With WC, we obtain for OSr (P42/mnm, no. 136) a unit cell volume of 177.8 Å³ and a number of formula units Z of 4. Calculations on AlAs2In3Sb2 (C2, no. 5) with LDA yield a unit cell volume of 468.2 Å³ and a number of atoms in the cell of 16. With WC, we obtain for SeSn2Te (P4/nmm, no. 129) a unit cell volume of 229.8 Å³ and a number of formula units Z of 2. With PET-OMat-S+D3(BJ) (machine-learned potential), we obtain for wurtzite MgTe (P63mc) a unit cell volume (4 atoms) of 132.2 Å³ and a volume per atom of 33.04 Å³.